DFT results

Within r2SCAN, rhombohedral YSc2ZrN4 (yttrium scandium zirconium nitride) (R3m) is found to have a plasma energy ħω_p of 4.23 eV, an rms Fermi velocity ⟨v_F²⟩^(1/2) of 7.45 ×10⁵ m/s, a ρλ of 20.8 ×10⁻¹⁶ Ω m², a plasma frequency along the direction where it is lowest of 2.94 eV, a maximum plasma frequency of 4.75 eV and a best-axis ρλ of 16.8 ×10⁻¹⁶ Ω m².
Within r2SCAN, TiCr6Mn2 (C2/m) is found to have a plasma energy ħω_p of 2.49 eV, an rms Fermi velocity ⟨v_F²⟩^(1/2) of 2.73 ×10⁵ m/s, a ρλ of 23.1 ×10⁻¹⁶ Ω m², a plasma frequency along the direction where it is lowest of 1.67 eV, a maximum plasma frequency of 3.04 eV and a best-axis ρλ of 15.9 ×10⁻¹⁶ Ω m².
hexagonal Ce2PdSi3 (cerium palladium silicide) (P6/mmm) was studied in r2SCAN, where its plasma energy ħω_p equals 1.78 eV, its rms Fermi velocity ⟨v_F²⟩^(1/2) equals 2.12 ×10⁵ m/s, its ρλ equals 39.7 ×10⁻¹⁶ Ω m², its plasma frequency along the direction where it is lowest equals 1.59 eV, its maximum plasma frequency equals 1.87 eV and its best-axis ρλ equals 36.7 ×10⁻¹⁶ Ω m².
Within r2SCAN, orthorhombic Zn-Ga-Al compound ZnGaAl14 (Amm2) is found to have a plasma energy ħω_p of 9.62 eV, an rms Fermi velocity ⟨v_F²⟩^(1/2) of 12.9 ×10⁵ m/s, a ρλ of 7.15 ×10⁻¹⁶ Ω m², a plasma frequency along the direction where it is lowest of 9.31 eV, a maximum plasma frequency of 9.99 eV and a best-axis ρλ of 6.95 ×10⁻¹⁶ Ω m².
tetragonal Sr-Zn-Ga compound SrZn2Ga6 (P4/mmm) was studied in r2SCAN, where its plasma energy ħω_p equals 7.42 eV, its rms Fermi velocity ⟨v_F²⟩^(1/2) equals 11.7 ×10⁵ m/s, its ρλ equals 11.1 ×10⁻¹⁶ Ω m², its plasma frequency along the direction where it is lowest equals 3.61 eV, its maximum plasma frequency equals 8.72 eV and its best-axis ρλ equals 8.34 ×10⁻¹⁶ Ω m².
orthorhombic Y2P (yttrium phosphide) (Pnma) was studied in r2SCAN, where its plasma energy ħω_p equals 2.22 eV, its rms Fermi velocity ⟨v_F²⟩^(1/2) equals 2.93 ×10⁵ m/s, its ρλ equals 30.0 ×10⁻¹⁶ Ω m², its plasma frequency along the direction where it is lowest equals 2.16 eV, its maximum plasma frequency equals 2.32 eV and its best-axis ρλ equals 26.3 ×10⁻¹⁶ Ω m².
Within r2SCAN, Sc8Cu2In (C2/m) is found to have a plasma energy ħω_p of 1.46 eV, an rms Fermi velocity ⟨v_F²⟩^(1/2) of 1.74 ×10⁵ m/s, a ρλ of 42.9 ×10⁻¹⁶ Ω m², a plasma frequency along the direction where it is lowest of 1.29 eV, a maximum plasma frequency of 1.57 eV and a best-axis ρλ of 38.5 ×10⁻¹⁶ Ω m².
Na2NiH5 (P4/mmm) was studied in r2SCAN, where its plasma energy ħω_p equals 3.74 eV, its rms Fermi velocity ⟨v_F²⟩^(1/2) equals 8.50 ×10⁵ m/s, its ρλ equals 32.6 ×10⁻¹⁶ Ω m², its plasma frequency along the direction where it is lowest equals 1.94 eV, its maximum plasma frequency equals 5.86 eV and its best-axis ρλ equals 15.6 ×10⁻¹⁶ Ω m².
Within r2SCAN, orthorhombic LaGeF (Cmcm) is found to have a plasma energy ħω_p of 1.87 eV, an rms Fermi velocity ⟨v_F²⟩^(1/2) of 3.55 ×10⁵ m/s, a ρλ of 56.0 ×10⁻¹⁶ Ω m², a plasma frequency along the direction where it is lowest of 0.54 eV, a maximum plasma frequency of 2.43 eV and a best-axis ρλ of 37.6 ×10⁻¹⁶ Ω m².
hexagonal Mg-Hf-Al compound MgHf2Al3 (P63/mmc) was studied in r2SCAN, where its plasma energy ħω_p equals 3.01 eV, its rms Fermi velocity ⟨v_F²⟩^(1/2) equals 3.52 ×10⁵ m/s, its ρλ equals 21.2 ×10⁻¹⁶ Ω m², its plasma frequency along the direction where it is lowest equals 2.95 eV, its maximum plasma frequency equals 3.03 eV and its best-axis ρλ equals 20.9 ×10⁻¹⁶ Ω m².
rhombohedral Rh-Cu compound RhCu (R-3m) was studied in r2SCAN, where its plasma energy ħω_p equals 7.01 eV, its rms Fermi velocity ⟨v_F²⟩^(1/2) equals 4.60 ×10⁵ m/s, its ρλ equals 5.51 ×10⁻¹⁶ Ω m², its plasma frequency along the direction where it is lowest equals 5.72 eV, its maximum plasma frequency equals 7.57 eV and its best-axis ρλ equals 5.22 ×10⁻¹⁶ Ω m².
hexagonal La-Ir-Al compound La2IrAl3 (P63/mmc) was studied in r2SCAN, where its plasma energy ħω_p equals 2.47 eV, its rms Fermi velocity ⟨v_F²⟩^(1/2) equals 2.92 ×10⁵ m/s, its ρλ equals 29.2 ×10⁻¹⁶ Ω m², its plasma frequency along the direction where it is lowest equals 2.04 eV, its maximum plasma frequency equals 3.16 eV and its best-axis ρλ equals 18.6 ×10⁻¹⁶ Ω m².